With DFT-PBEsol, we obtain for CdZr2N (R3m) a lowest zone-center optical phonon frequency (negative if imaginary) of 86.92 cm⁻¹, a phonon-induced electrical resistivity parallel to the basal plane at 300 K of 26.61 μΩ·cm, a c-axis electron-phonon resistivity at 300 K of 40.55 μΩ·cm, an electron-phonon coupling constant λ of 0.367 and an electron mean free path λ (300 K) of 5.567 nm.
Calculations on RbKF2 (Fm-3m, no. 225) with DFT-r2SCAN yield a lowest zone-center optical phonon frequency (negative if imaginary) of 131.6 cm⁻¹.
With PET-MAD-S 1.6 (machine-learned potential), we obtain for MgZn3Se3Te (P3m1) a lowest zone-center optical phonon frequency (negative if imaginary) of 40.56 cm⁻¹, a lattice thermal conductivity at 300 K, averaged over x, y and z of 11.59 W m⁻¹ K⁻¹, a lattice thermal conductivity perpendicular to the c axis at 300 K of 12.81 W m⁻¹ K⁻¹, a κL along the c axis at 300 K of 9.140 W m⁻¹ K⁻¹ and an average κL at 300 K (isotopically pure) of 12.21 W m⁻¹ K⁻¹.
Calculations on SrCa3Te2S2 (Cmmm, no. 65) (-1.5% biaxial strain in the (001) plane) with DFT-r2SCAN yield a lowest zone-center optical phonon frequency (negative if imaginary) of 51.25 cm⁻¹, an average high-frequency dielectric constant of 5.223 and a mean long-wavelength refractive index of 2.285.